Calculated properties

[r2SCAN+rVV10] amorphous Hf-Si-Mg-O (cation ratio Hf:Si:Mg = 74:18:8) (remark: a learned potential made the glass): phonon entropy S_ph (T = 300 K) = 2.30 k_B per atom, zero-point energy = 74.5 meV per atom
[r2SCAN+rVV10] amorphous Ge50Se24Te17S9 (remark: a learned potential made the glass): phonon entropy S_ph (T = 300 K) = 4.86 k_B per atom, zero-point energy = 26.5 meV per atom